formula, space group, system, theory, remark, result, measured
MnCr₂GeSe₆, R3, -, DFT (r2SCAN), -, hole mass (in the ab plane) 0.76 m_e; hole mass (along c) 1.9 m_e, -
manganese iron nickel silicide (MnFeNiSi), F-43m, -, DFT (r2SCAN), -, interband ε2 (3 eV) 15; interband ε2 (5 eV) 10, -
Tl₃TiSb₃S₈, R-3m, -, r2SCAN+rVV10, -, "electrons per atom (filled shells, Tl 6s) 1.9; band centre from the valence band top (filled shells, Tl 6s) -4.84 eV; electrons per atom (filled shells, Tl 6p) 1.0; electrons per atom (filled shells, Ti 3d) 2.6; band centre from the valence band top (filled shells, Ti 3d) -2.67 eV; electrons per atom (filled shells, Sb 5s) 1.9", -
La₆Bi₂SbSe₃, C2/m, -, r2SCAN+rVV10, -, elastic constant (C11) 146 GPa; elastic constant (C12) 20.6 GPa; elastic constant (C13) 23.3 GPa; elastic constant (C22) 109 GPa; elastic constant (C23) 63.3 GPa; elastic constant (C33) 104 GPa, -
amorphous 34.2Ga₂O₃-38.9SiO₂-26.8WO₃ (mol%), -, -, r2SCAN+rVV10, a learned potential made the glass, Cahill-Pohl minimum thermal conductivity at 300 K 0.71 W/(m K); Cahill-Pohl minimum thermal conductivity at high temperature 0.76 W/(m K); longitudinal speed of sound 3.79 km/s; transverse speed of sound 2.19 km/s, -
Cu(BF₄)F, C2/c, -, r2SCAN+U, -, energy of formation -2.57 eV/atom, -
strontium aluminum silicide (Sr₃Al₂Si₃), Cmcm, -, DFT (r2SCAN), -, resistivity times mean free path along worst axis 49.8 ×10⁻¹⁶ Ω m², -
Sc-Rh-Al compound Sc₄Rh₅Al, P4/mmm, -, DFT (r2SCAN), -, reflectance (450 nm) 32 %; reflectance (550 nm) 45 %; reflectance (633 nm) 55 %; reflectance (650 nm) 56 %, -
C₁₈H₁₀F₃NO₆S₄, P-1, at 2 GPa, HSE06+D3(BJ), doubtful: the cell isn't fully relaxed, calculated smallest direct gap 1.765 eV; hole mass (harmonic mean over directions) 5.296 m_e, -
calcium silicide (Ca₅Si₃), I4/mcm, -, DFT (r2SCAN), -, shear modulus 31.5 GPa; Young's modulus 76.0 GPa; Poisson ratio 0.21; density 2.19 g/cm³; hydrostatic bulk modulus 42.6 GPa; universal anisotropy index 0.36, "density = 2.22 g/cm³ (Cr5B3 type, single crystal, X-ray density)"
titanium platinum nitride (Ti₃PtN), Pm-3m, -, TPSS, -, energy of formation -1.21 eV/atom, -
zirconium platinum silicide (Zr₃Pt₄Si₄), Immm, -, DFT (r2SCAN), -, states at the Fermi level per eV per atom of its element (Zr 4d) 0.33; states at the Fermi level per eV per atom of its element (Pt 5d) 0.14; states at the Fermi level per eV per atom of its element (Si 3p) 0.083, -